Computed values

At the r²SCAN+rVV10 level, C13H10ClNO (P21) shows a field gradient Vzz (O) of -13.9 ×10²¹ V/m², a field gradient's asymmetry (O) of 0.32, a quadrupole coupling size (O) of 8.60 MHz, a highest NQR line (O) of 2.53 MHz, a field gradient Vzz (N) of -6.89 ×10²¹ V/m² and a field gradient's asymmetry (N) of 0.46.
At the r²SCAN+rVV10 level, RbPdVS4 (rubidium palladium vanadium sulfide) (I4/mcm) shows a field gradient Vzz (Rb) of 2.97 ×10²¹ V/m², a field gradient's asymmetry (Rb) of 0.00, a quadrupole coupling size (Rb) of 9.58 MHz, a highest NQR line (Rb) of 4.79 MHz, a field gradient Vzz (V) of 0.118 ×10²¹ V/m² and a field gradient's asymmetry (V) of 0.00.
According to r²SCAN+rVV10, KHg2RhBr8 (potassium mercury rhodium bromide) (P-1) has a field gradient Vzz (K) of -1.61 ×10²¹ V/m², a field gradient's asymmetry (K) of 0.96, a quadrupole coupling size (K) of 2.35 MHz, a highest NQR line (K) of 1.35 MHz, a field gradient Vzz (Rh) of -2.45 ×10²¹ V/m² and a field gradient's asymmetry (Rh) of 0.26.
At the r²SCAN+rVV10 level, Cs2Hg2SnI4 (I4/mmm) shows a field gradient Vzz (I) of 24.7 ×10²¹ V/m², a field gradient's asymmetry (I) of 0.09, a quadrupole coupling size (I) of 410 MHz and a highest NQR line (I) of 123 MHz.
According to r²SCAN+rVV10, K4Y3BiSe8 (potassium yttrium bismuth selenide) (R-3m) has a field gradient Vzz (Y) of 1.23 ×10²¹ V/m², a field gradient's asymmetry (Y) of 0.18, a field gradient Vzz (Bi) of -5.53 ×10²¹ V/m², a field gradient's asymmetry (Bi) of 0.00, a quadrupole coupling size (Bi) of 56.4 MHz and a highest NQR line (Bi) of 9.40 MHz.
According to r²SCAN+U, SrLaMnTiO6 (P2/c) has a field gradient Vzz (Mn) of -0.26 ×10²¹ V/m², a field gradient's asymmetry (Mn) of 0.72, a quadrupole coupling size (Mn) of 2.08 MHz, a highest NQR line (Mn) of 0.575 MHz, a field gradient Vzz (Ti) of -1.40 ×10²¹ V/m² and a field gradient's asymmetry (Ti) of 0.97.
According to r²SCAN, SrPtV2O8 (strontium platinum vanadium oxide) (P-3m1) has a field gradient Vzz (Sr) of -10.8 ×10²¹ V/m², a field gradient's asymmetry (Sr) of 0.00, a quadrupole coupling size (Sr) of 79.9 MHz, a highest NQR line (Sr) of 13.3 MHz, a field gradient Vzz (V) of 0.18 ×10²¹ V/m² and a field gradient's asymmetry (V) of 0.00.
At the r²SCAN+rVV10 level, LiTl2ScCl6 (lithium thallium scandium chloride) (Fm-3m) shows a field gradient Vzz (Li) of 0.00 ×10²¹ V/m², a field gradient Vzz (Tl) of 0.00 ×10²¹ V/m², a field gradient Vzz (Sc) of 0.00 ×10²¹ V/m², a field gradient Vzz (Cl) of 4.60 ×10²¹ V/m², a field gradient's asymmetry (Cl) of 0.00 and a quadrupole coupling size (Cl) of 9.08 MHz.
According to r²SCAN, BaSr2Sn3O9 (barium strontium tin oxide) (C2) has a field gradient Vzz (Ba) of -4.54 ×10²¹ V/m², a field gradient's asymmetry (Ba) of 0.71, a quadrupole coupling size (Ba) of 25.9 MHz and a highest NQR line (Ba) of 14.0 MHz.
According to r²SCAN+rVV10, C4H6N11NaO2 (C2/c) has a field gradient Vzz (Na) of 1.05 ×10²¹ V/m², a field gradient's asymmetry (Na) of 0.22, a quadrupole coupling size (Na) of 2.64 MHz, a highest NQR line (Na) of 1.33 MHz, a field gradient Vzz (O) of -13.9 ×10²¹ V/m² and a field gradient's asymmetry (O) of 0.82.
At the r²SCAN level, SrRhAsO6 (P312) shows a field gradient Vzz (Sr) of -5.43 ×10²¹ V/m², a field gradient's asymmetry (Sr) of 0.00, a quadrupole coupling size (Sr) of 40.1 MHz, a highest NQR line (Sr) of 6.68 MHz, a field gradient Vzz (Rh) of -15.6 ×10²¹ V/m² and a field gradient's asymmetry (Rh) of 0.00.
At the r²SCAN+rVV10 level, Na3Ba3SbAs2 (P-62m) shows a field gradient Vzz (As) of -3.30 ×10²¹ V/m², a field gradient's asymmetry (As) of 0.00, a quadrupole coupling size (As) of 24.8 MHz and a highest NQR line (As) of 12.4 MHz.
At the r²SCAN level, the Zn-Ga compound Zn6Ga (R-3) shows a field gradient Vzz (Zn) of 6.51 ×10²¹ V/m², a field gradient's asymmetry (Zn) of 0.67, a quadrupole coupling size (Zn) of 19.2 MHz, a highest NQR line (Zn) of 5.37 MHz, a field gradient Vzz (Ga) of 3.51 ×10²¹ V/m² and a field gradient's asymmetry (Ga) of 0.00.
At the r²SCAN+rVV10 level, Ba2YMnTe5 (barium yttrium manganese telluride) (Cmc21) shows a field gradient Vzz (Y) of -1.65 ×10²¹ V/m², a field gradient's asymmetry (Y) of 0.94, a field gradient Vzz (Mn) of 0.73 ×10²¹ V/m², a field gradient's asymmetry (Mn) of 0.63, a quadrupole coupling size (Mn) of 5.85 MHz and a highest NQR line (Mn) of 1.65 MHz.
According to r²SCAN, Mg2Ir2Si (C2/c) has a field gradient Vzz (Mg) of 1.98 ×10²¹ V/m², a field gradient's asymmetry (Mg) of 0.96, a quadrupole coupling size (Mg) of 9.53 MHz, a highest NQR line (Mg) of 2.54 MHz, a field gradient Vzz (Si) of -6.28 ×10²¹ V/m² and a field gradient's asymmetry (Si) of 0.64.
At the r²SCAN level, BaNbRuAs2 (barium niobium ruthenium arsenide) (I-4m2) shows a field gradient Vzz (Ba) of -9.44 ×10²¹ V/m², a field gradient's asymmetry (Ba) of 0.00, a quadrupole coupling size (Ba) of 53.9 MHz, a highest NQR line (Ba) of 26.9 MHz, a field gradient Vzz (Nb) of 7.93 ×10²¹ V/m² and a field gradient's asymmetry (Nb) of 0.00.
According to r²SCAN, the Mn-Co-Ir compound MnCoIr6 (P4/mmm) has a field gradient Vzz (Mn) of -0.51 ×10²¹ V/m², a field gradient's asymmetry (Mn) of 0.00, a quadrupole coupling size (Mn) of 4.07 MHz, a highest NQR line (Mn) of 1.22 MHz and a field gradient's asymmetry (Co) of 0.00.
At the r²SCAN level, La2RhB10 (lanthanum rhodium boride) (Pbam) shows a field gradient Vzz (La) of 5.44 ×10²¹ V/m², a field gradient's asymmetry (La) of 0.12, a quadrupole coupling size (La) of 27.1 MHz, a highest NQR line (La) of 5.80 MHz, a field gradient Vzz (Rh) of -1.61 ×10²¹ V/m² and a field gradient's asymmetry (Rh) of 0.44.
At the r²SCAN+rVV10 level, RbYSnTe3 (rubidium yttrium tin telluride) (P21/m) shows a field gradient Vzz (Rb) of -2.32 ×10²¹ V/m², a field gradient's asymmetry (Rb) of 0.46, a quadrupole coupling size (Rb) of 7.49 MHz, a highest NQR line (Rb) of 3.88 MHz, a field gradient Vzz (Y) of -0.94 ×10²¹ V/m² and a field gradient's asymmetry (Y) of 0.89.
At the r²SCAN level, BaCaPd2P2 (barium calcium palladium phosphide) (P-3m1) shows a field gradient Vzz (Ba) of -11.3 ×10²¹ V/m², a field gradient's asymmetry (Ba) of 0.00, a quadrupole coupling size (Ba) of 64.6 MHz, a highest NQR line (Ba) of 32.3 MHz, a field gradient Vzz (Ca) of -0.74 ×10²¹ V/m² and a field gradient's asymmetry (Ca) of 0.00.
At the r²SCAN level, LaIr2B2N (I4/mmm) shows a field gradient Vzz (La) of -9.11 ×10²¹ V/m², a field gradient's asymmetry (La) of 0.00, a quadrupole coupling size (La) of 45.4 MHz, a highest NQR line (La) of 9.73 MHz and a field gradient's asymmetry (B) of 0.00.
According to r²SCAN+rVV10, Sr3BiAs (strontium bismuth arsenide) (P21/c) has a field gradient Vzz (Bi) of -7.78 ×10²¹ V/m², a field gradient's asymmetry (Bi) of 0.68, a quadrupole coupling size (Bi) of 79.4 MHz, a highest NQR line (Bi) of 12.7 MHz, a field gradient Vzz (As) of 5.17 ×10²¹ V/m² and a field gradient's asymmetry (As) of 0.81.
According to r²SCAN, the Nb-Mo compound Nb3Mo5 (Im-3m) has a field gradient Vzz (Nb) of 0.80 ×10²¹ V/m², a field gradient's asymmetry (Nb) of 0.00, a quadrupole coupling size (Nb) of 6.22 MHz and a highest NQR line (Nb) of 1.04 MHz.
At the r²SCAN+U level, MgCr3Am4O12 (magnesium chromium americium oxide) (P-1) shows a field gradient Vzz (Mg) of -0.64 ×10²¹ V/m², a field gradient's asymmetry (Mg) of 0.39, a quadrupole coupling size (Mg) of 3.10 MHz and a highest NQR line (Mg) of 0.904 MHz.